Computed values

| formula | symmetry | theory | result |
|---|---|---|---|
| tetragonal BaZnBi2 | I4/mmm | GGA-PBEsol | unit-cell volume (16 atoms) 491.2 Å³; volume per atom 30.70 Å³ |
| monoclinic SrMg5Ni2 | C2/m | r²SCAN | unit cell volume (Z = 2) 345.3 Å³ |
| ZnPbP2 | I-42d | rev-vdW-DF2+U | volume of the conventional unit cell 387.8 Å³; number of formula units Z 4; volume per atom 24.24 Å³ |
| triclinic C18H8BrClF2O3 | P-1 | r²SCAN+rVV10 | unit cell volume (66 atoms) 753.7 Å³ |